Computed values

Ti2O3 (P-1) by r²SCAN+U -> volume of the unit cell 324.6 Å³, number of atoms in the cell 30
TeSe6Cl2 (C2/c) by r²SCAN+rVV10 -> volume of the unit cell (Z = 4) 1268 Å³
NaZnIrH6 (F-43m) by SCAN -> volume of the unit cell 296.0 Å³, number of formula units Z 4
Sr2ZnF6 (C2/c) by r2SCAN -> volume of the unit cell (Z = 4) 560.5 Å³, volume per atom 15.57 Å³